First-principles data

* Ca2Ta2O7 (space group Cmc21): r²SCAN bulk modulus −V(∂P/∂V) 101 GPa
* CdC2H3PO3·H2O (space group Pmn2_1, orthorhombic): r²SCAN+rVV10 bulk modulus −V(∂P/∂V) 18.1 GPa
* InHg2KS4 (space group I222, orthorhombic): r²SCAN+rVV10 bulk modulus −V(∂P/∂V) 23.0 GPa
* LaTaON2 (space group Fmmm): r²SCAN bulk modulus −V(∂P/∂V) 226 GPa
* PaLaN2Te (space group I4mm, tetragonal): r²SCAN bulk modulus −V(∂P/∂V) 82.9 GPa
* SrCaO4 (space group C2/m, monoclinic): r²SCAN bulk modulus −V(∂P/∂V) 68.9 GPa
* Al3Ir2Fe (space group P4/mmm, tetragonal): r²SCAN bulk modulus −V(∂P/∂V) 233 GPa
* RuMnSr3O7 (space group I4mm, tetragonal): r²SCAN+U bulk modulus −V(∂P/∂V) 133 GPa
* Mo2AlTlO8 (space group P-3m1, trigonal): r²SCAN bulk modulus −V(∂P/∂V) 34.8 GPa
* HfInF5 (space group P2_1/c, monoclinic): r²SCAN bulk modulus −V(∂P/∂V) 30.9 GPa
* VAsO2 (space group C2/m, monoclinic): r²SCAN+U bulk modulus −V(∂P/∂V) 126 GPa
* Au3ScBa2Sb4 (space group P-4m2, tetragonal): r²SCAN+rVV10 bulk modulus −V(∂P/∂V) 64.7 GPa
* spinel FeMn2O4 (space group I4_1/amd, tetragonal): r²SCAN+U bulk modulus −V(∂P/∂V) 146 GPa
* Cu4BaS3 (space group Pnma, orthorhombic): r²SCAN bulk modulus −V(∂P/∂V) 49.8 GPa